{"formula": "NbSn5", "sg": "Pmma", "case": "Ti-for-Nb substitution (Ti_Nb), substituted fraction x = 1/4", "xc": "HSE", "substitution energy [eV]": -0.36}
{"formula": "Li4MoBr6F", "sg": "F-43m", "xc": "r2SCAN+U+rVV10", "field gradient's asymmetry (Br)": 0.90, "quadrupole coupling size (Br) [MHz]": 167, "highest NQR line (Br) [MHz]": 94.1, "field gradient Vzz (F) [×10²¹ V/m²]": 0.00}
{"formula": "cubic Na2S", "case": "at T = 300 K", "xc": "r²SCAN", "median free path (heat carriers) [nm]": 17, "median speed (heat carriers) [km/s]": 3.1, "median lifetime (heat carriers) [ps]": 4.9}
{"formula": "LiCu(SO4)F", "sg": "C2/c", "xc": "r²SCAN", "rms displacement along one axis at 298 K (Li) [Å]": 0.158, "rms displacement along one axis at 298 K (Cu) [Å]": 0.099, "rms displacement along one axis at 298 K (S) [Å]": 0.085, "rms displacement along one axis at 298 K (O) [Å]": 0.116, "rms displacement along one axis at 298 K (F) [Å]": 0.111}
{"formula": "YNbO4", "sg": "Cmmm", "xc": "r2SCAN+D3(BJ)", "lowest optical phonon at the zone centre (negative if imaginary) [cm⁻¹]": -191.3, "mean electronic relative permittivity": 4.819, "long-wavelength refractive index (mean over directions)": 2.195}
{"formula": "ZrGeO4", "sg": "I41/amd", "case": "holes", "xc": "r2SCAN + spin-orbit coupling", "Seebeck coefficient at 300 K (doping 1e+18 per cm³) [μV/K]": 697, "Seebeck coefficient at 300 K (doping 1e+19 per cm³) [μV/K]": 499, "Seebeck coefficient at 300 K (doping 1e+20 per cm³) [μV/K]": 307, "Seebeck coefficient at 300 K (doping 1e+21 per cm³) [μV/K]": 145}
{"formula": "CsGaH2", "sg": "Pnma", "xc": "HSE", "calculated least direct gap [eV]": 1.95, "calculated band gap with spin-orbit coupling [eV]": 1.95}
{"formula": "Ni2Sb3", "sg": "P63/mmc", "xc": "r2SCAN, intrinsic part, bands filled at 300 K", "spin Hall conductivity in r2SCAN [ħ/e S/cm]": 374, "spin Hall conductivity in r2SCAN with the spin along its own flow [ħ/e S/cm]": 73}
{"formula": "Ca6Se5", "sg": "C2/m", "xc": "r2SCAN+rVV10", "mean phonon frequency (Ca) [cm-1]": 170, "mean phonon frequency (Se) [cm-1]": 129}
{"formula": "Y2Pd4InGe3", "sg": "P-4m2", "xc": "r²SCAN", "electrons per atom (filled shells, Y 4d)": 1.9, "band centre from the Fermi level (filled shells, Y 4d) [eV]": -2.37, "electrons per atom (filled shells, Pd 4d)": 9.3, "band centre from the Fermi level (filled shells, Pd 4d) [eV]": -3.65, "electrons per atom (filled shells, In 5s)": 1.1, "band centre from the Fermi level (filled shells, In 5s) [eV]": -6.18}
{"formula": "melt-quenched amorphous B54C46 (at.%, ρ = 1.868 g/cm³)", "xc": "r2SCAN+rVV10", "remark": "a learned potential made the glass", "Cahill-Pohl minimum thermal conductivity at 300 K [W/(m K)]": 1.7, "Cahill-Pohl minimum thermal conductivity at high temperature [W/(m K)]": 2.8, "longitudinal speed of sound [km/s]": 11.0, "transverse speed of sound [km/s]": 6.31}
{"formula": "CdScO(AsO4)", "sg": "C2/c", "xc": "r²SCAN", "electron density of states mass [m_e]": 0.43, "effective density of conduction states at 300 K [per cm³]": 7e+18, "distance to the next conduction band [eV]": 1.86, "hole mass [m_e]": 3.2, "hole density of states mass [m_e]": 4.6, "effective density of valence states at 300 K [per cm³]": 2.4e+20}
{"formula": "a-Al2O3 with a crystalline HfMoC2 overlayer, with 2 interfacial O atoms per nm²", "xc": "r²SCAN", "remark": "a learned potential made the glass; this method failed its lab check", "effective work function [eV]": 3.716}
{"formula": "ordered In0.8Ga0.2N", "sg": "P21", "xc": "r2SCAN, without spin-orbit coupling, averaged at 300 K, over all directions", "mean hole mass [mₑ]": 1.58}
{"formula": "InAl5PAs5", "sg": "Cm", "xc": "r²SCAN", "remark": "doubtful", "electron effective mass [m_e]": 0.32}
{"formula": "Gd3NCl6", "sg": "P-1", "xc": "an estimate of Ce³⁺'s light (r2SCAN+U ΔSCF and a learned potential's force constants, scaled to measurement)", "estimated energy of Ce³⁺'s 5d-4f emission [eV]": 2.72}
{"formula": "Bi2WO6", "sg": "C2/m", "case": "uniaxial [010] strain of -4.5%", "xc": "r²SCAN", "calculated band gap [eV]": 2.38}
{"formula": "Er2Ni2Pb", "sg": "Cmmm", "xc": "r²SCAN", "electrons per atom (filled shells, Pb 6p)": 2.9, "band centre from the Fermi level (filled shells, Pb 6p) [eV]": -2.55}
{"formula": "ScMgRh4Ga2", "sg": "P4/mmm", "xc": "r²SCAN", "shear modulus [GPa]": 88.8, "Young's modulus [GPa]": 228, "Poisson ratio": 0.29, "density [g/cm³]": 8.99, "hydrostatic bulk modulus [GPa]": 178, "universal anisotropy index": 0.01}
{"formula": "CaB4S7", "sg": "Pmn21", "case": "interstitial H, in the growth that favours it most", "xc": "r2SCAN with HSE06 band edges", "formation energy with Fermi level in mid gap [eV]": 1.67}
{"formula": "NaPd2H2", "sg": "I4/mmm", "case": "(001) surface", "xc": "r²SCAN", "adsorption energy of H by r2SCAN [eV]": -0.05, "adsorption energy of CO by r2SCAN [eV]": -1.354, "adsorption energy of H less that of CO by r2SCAN [eV]": 1.30}
{"formula": "LaAu2Si2", "sg": "I4/mmm", "xc": "r²SCAN", "remark": "without LO-TO splitting", "highest zone-center phonon [cm-1]": 406}
{"formula": "Bi3FeO6", "sg": "Cmc21", "xc": "r2SCAN+U", "density [g/cm³]": 8.38, "energy above competing phases [meV/atom]": 70}
{"formula": "NaP", "sg": "P212121", "case": "Se-for-P substitution (Se_P), Wyck. 4a, frac. coords. 0.15 0.18 0.12, most defect-favoring growth limit", "xc": "r2SCAN with HSE06 band edges", "formation energy with Fermi level in mid gap [eV]": 2.05}
{"formula": "LiNb2O5", "sg": "Cmcm", "xc": "r²SCAN", "states at the Fermi level [per eV per atom]": 0.14}
{"formula": "KTl2UI6", "sg": "R3", "xc": "r2SCAN+U", "rms displacement at 298 K (K, c) [Å]": 0.252, "rms displacement at 298 K (K, perpendicular to c) [Å]": 0.233, "rms displacement at 298 K (Tl, c) [Å]": 0.270, "rms displacement at 298 K (Tl, perpendicular to c) [Å]": 0.241, "rms displacement at 298 K (U, c) [Å]": 0.211, "rms displacement at 298 K (U, perpendicular to c) [Å]": 0.181}
{"formula": "HgZnSe2", "sg": "P-4m2", "case": "at 3 GPa", "xc": "r²SCAN", "mean lattice thermal conductivity at 300 K [W/(m K)]": 1.399, "lattice thermal conductivity across the c axis at 300 K [W/(m K)]": 1.638, "lattice thermal conductivity along the c axis at 300 K [W/(m K)]": 0.921, "mean lattice thermal conductivity at 300 K with a single isotope of each element [W/(m K)]": 1.409}
{"formula": "Ca6Ag5Sn", "sg": "Immm", "xc": "r²SCAN", "unscreened plasma energy of free electrons [eV]": 4.09, "least unscreened plasma energy over polarisations [eV]": 3.83, "lowest plasmon [eV]": 10.38, "plasmonic quality −ε1/ε2 at 633 nm": 0.93, "sunlight absorbed by an opaque piece [%]": 34, "daylight through a 10 nm film [%]": 48}
{"formula": "(111) TiNb3N4 surface", "sg": "Pm-3m", "case": "terminated by half a layer of N, with TiNb3 beneath", "xc": "r²SCAN", "mean surface energy [J/m²]": 2.37, "mean tensile surface stress averaged over directions [N/m]": 0.7}
{"formula": "PdNiSn", "sg": "P42/mmc", "xc": "r²SCAN", "formation energy [eV/atom]": -0.22}
{"formula": "NbO", "sg": "Pm-3m", "xc": "PBEsol+DMFT", "largest lasting moment of a d shell in the paramagnet [μB]": 0.111, "largest instantaneous moment of a d shell [μB]": 1.583, "mass enhancement of the quasiparticles": 1.127}
{"formula": "Hf2WB6", "sg": "P6/mmm", "xc": "r²SCAN", "width of hyperbolic range [eV]": 0.00, "mean interband ε2 from 800 to 2500 nm": 31}